Calculated properties

orthorhombic Zr2AtCl5 in #38 by r2SCAN + SOC -> valence spin splitting 7 meV, valence spin splitting coefficient α 0.66 eV Å, conduction spin splitting 1 meV
hexagonal Fe3MnNb2 in #194 by r2SCAN meta-GGA -> interband ε2 (3 eV) 18, interband ε2 (5 eV) 11
Sr2Pt3 in Immm by r2SCAN meta-GGA -> electrons per atom (filled shells, Pt 5d) 9.3, band centre from the Fermi level (filled shells, Pt 5d) -3.01 eV
Mn3Al in Pmmm by r2SCAN meta-GGA -> largest spin moment within a sphere 3.38 μB
thortveitite (Sc2Si2O7) in C2/m by HSE06, of the electrons alone, at long wavelengths -> birefringence 0.062, refractive index 1.778; vs measured: refractive index 1.785 (at 589 nm, middle principal value)
monoclinic FeCsSbCl6 in #5 by HSE06 hybrid DFT -> theoretical least direct gap 3.70 eV, theoretical band gap with spin-orbit coupling 3.54 eV
monoclinic Cs2NaCoC6N6(001) surface in #14, N-terminated, with a half layer of Cs and C beneath by r2SCAN meta-GGA -> surface energy 0.22 J/m2
monoclinic Pt4La2Ge3P in #6 by r2SCAN meta-GGA -> nearest neighbours (Pt–P) 2.41 Å, nearest neighbours (Pt–Ge) 2.48 Å, nearest neighbours (La–Pt) 3.15 Å
tetragonal Co2RuScC in #123 by r2SCAN meta-GGA -> lowest optical phonon at the zone centre (negative if imaginary) 158.4 cm⁻¹
CuPt-ordered AlGaAs2 in #160 by Boltzmann equation in r2SCAN -> share of the lattice thermal conductivity that is tunnelling between modes at 300 K by the Boltzmann equation in r2SCAN 0.15 %, ratio of the best direction's lattice thermal conductivity to the worst's at 300 K by the Boltzmann equation in r2SCAN 1.18, lattice thermal conductivity in its worst direction at 300 K by the Boltzmann equation in r2SCAN 39.27 W/(m K), mean width of the phonons, as a share of their frequency, at 300 K by the Boltzmann equation in r2SCAN 0.31 %, mean lattice thermal conductivity at 300 K by the Boltzmann equation in r2SCAN 43.98 W/(m K), mean lattice thermal conductivity in r2SCAN at 300 K in grains of 20 nm 6.78 W/(m K); vs measured: Al0.5Ga0.5As (alloy, F-43m): thermal conductivity 11 W/(m K) (alloy)
In2AlN3 in Pm by HISS -> volume 13.4 Å³/atom
K2HfH6 in P-62m, +1% biaxial strain in the (0001) plane by HSE06+BSE -> binding energy of the lowest direct exciton 1.079 eV, energy of the lowest bright exciton 4.157 eV, refractive index at 589 nm with excitons 2.160